Simulation summary

compound & space group & system & theory & remark & result \\
\hline
Sr-Ir-Cu compound SrIrCu2 & R3m & Mössbauer signal from 193Ir nuclei & r2SCAN & - & δIS (Ir, rel. to Ir metal) 1.05 mm/s \\
Eu-Pt-In compound EuPt4In & F-43m & - & r2SCAN & metallic, and in good metals electrons carry most of the heat & bulk modulus divided by modulus of rigidity 2.86; longitudinal wave speed cL 3.88 km s⁻¹; transverse elastic wave velocity vt 1.89 km s⁻¹; mean acoustic wave velocity 2.13 km s⁻¹; Debye temperature TD 239 K; lower limit of lattice thermal conductivity 0.61 W/m-K \\
La2Rh3IrGe4 & P-4m2 & - & r2SCAN & - & electric field gradient Vzz at La -6.57 ×10²¹ V/m²; η of the EFG at La 0.10; abs(CQ) for La 32.7 MHz; highest ν_NQR(La) 7.01 MHz \\
Cs2LaGdO4 & P-3m1 & - & r2SCAN & - & hole effective mass in the ab plane 12 m₀ \\